glassy (Sn0.77Zr0.23)O2
functional: r2SCAN+rVV10
remark: a learned potential made the glass
electronic contribution to the dielectric constant: 4.32
static dielectric constant ε0: 16.7

glassy Nb-Ga-Si-O (cation ratio Nb:Ga:Si = 78:15:7)
functional: r2SCAN+rVV10
remark: a learned potential made the glass
electronic contribution to the dielectric constant: 4.17
static dielectric constant ε0: 20.8

glassy Te-S-Ge (33 at.% S and 32 at.% Ge, balance Te)
functional: r2SCAN+rVV10
remark: a learned potential made the glass
electronic contribution to the dielectric constant: 9.88
static dielectric constant ε0: 16.8

glassy Zr21.2Hf15.3O44.4N19
functional: r2SCAN+rVV10
remark: a learned potential made the glass
electronic contribution to the dielectric constant: 5.69
static dielectric constant ε0: 26.0

amorphous In82Zn12W6 oxide
functional: r2SCAN+rVV10
remark: a learned potential made the glass
electronic contribution to the dielectric constant: 4.50
static dielectric constant ε0: 17.4